DFT results

## AgAsO3 (space group C2/m)
DFT-r2SCAN results
energy offset between the first and second valence bands: 0.21 eV

## C8H10FNO4 (space group C2)
r2SCAN+rVV10 results
energy offset between the first and second valence bands: 0.02 eV

## Cs2YScSe4 (space group P-3m1)
r2SCAN+rVV10 results
energy offset between the first and second valence bands: 0.00 eV

## LuI3 (lutetium iodide) (space group R-3)
r2SCAN+rVV10 results
energy offset between the first and second valence bands: 0.00 eV

## Na3Sm2TmS6 (space group C2/m)
DFT-r2SCAN results
energy offset between the first and second valence bands: 0.00 eV

## Ca8Bi4H2O (space group I4/mmm)
r2SCAN+rVV10 results
energy offset between the first and second valence bands: 0.08 eV

## Li3TlCl6 (space group R3)
DFT-r2SCAN results
energy offset between the first and second valence bands: 0.00 eV

## CaHfO3 (space group P4/mbm)
DFT-r2SCAN results
energy offset between the first and second valence bands: 0.00 eV

## KLuW2O8 (space group C2/c)
DFT-r2SCAN results
energy offset between the first and second valence bands: 0.01 eV

## K2BaSb2O7 (space group I4/mmm)
DFT-r2SCAN results
energy offset between the first and second valence bands: 0.00 eV

## Ba2Ca2P2Se (space group I4/mmm)
r2SCAN+rVV10 results
energy offset between the first and second valence bands: 0.19 eV

## LiYSeS (space group R3m)
DFT-r2SCAN results
energy offset between the first and second valence bands: 0.00 eV

## C6H24Br2N4O2 (space group P2_1/c)
r2SCAN+rVV10 results
energy offset between the first and second valence bands: 0.00 eV

## InS (indium monosulfide) (space group I4/mmm)
DFT-r2SCAN results
energy offset between the first and second valence bands: 1.42 eV

## Tl3Ho2TmSe6 (space group C2/m)
r2SCAN+rVV10 results
energy offset between the first and second valence bands: 1.00 eV

## Ba2NiH4 (space group C2/c)
DFT-r2SCAN results
energy offset between the first and second valence bands: 0.00 eV

## ordered Rb0.25K0.75Br (space group Cmmm)
r2SCAN+rVV10 results
energy offset between the first and second valence bands: 0.00 eV

## C23H16 (space group P-1)
r2SCAN+rVV10 results
energy offset between the first and second valence bands: 0.01 eV

## ordered Mg0.5Cd0.5Te (space group Pm)
r2SCAN+rVV10 results
energy offset between the first and second valence bands: 0.01 eV

## RbSc5S8 (space group C2/m)
DFT-r2SCAN results
energy offset between the first and second valence bands: 0.00 eV

## CsAgSrCl4 (space group P2_1/m)
r2SCAN+rVV10 results
energy offset between the first and second valence bands: 0.02 eV

## Cs3Ge2Br9 (space group P3m1)
r2SCAN+rVV10 results
energy offset between the first and second valence bands: 0.91 eV

## RbTlSiS3 (space group C2/m)
r2SCAN+rVV10 results
energy offset between the first and second valence bands: 0.19 eV

## ZnGeTeO6 (space group P312)
DFT-r2SCAN results
energy offset between the first and second valence bands: 0.13 eV

## zircon-type ErAsO4
DFT-r2SCAN results
energy offset between the first and second valence bands: 0.03 eV

## PbAtF (space group P4/nmm)
r2SCAN+rVV10 results
energy offset between the first and second valence bands: 0.28 eV

## SrGaO2Cl (space group C2/m)
DFT-r2SCAN results
energy offset between the first and second valence bands: 0.00 eV

## Ca(SCN)2·4H2O (space group P3221)
r2SCAN+rVV10 results
energy offset between the first and second valence bands: 0.00 eV

## KV3O8 (potassium trivanadate) (space group P2_1/m)
DFT-r2SCAN results
energy offset between the first and second valence bands: 0.00 eV

## TaSbO4 (space group P-1)
DFT-r2SCAN results
energy offset between the first and second valence bands: 0.20 eV

## C9H10Br2O (space group P-1)
r2SCAN+rVV10 results
energy offset between the first and second valence bands: 0.03 eV

## SrYAgCl6 (space group P-31c)
r2SCAN+rVV10 results
energy offset between the first and second valence bands: 0.00 eV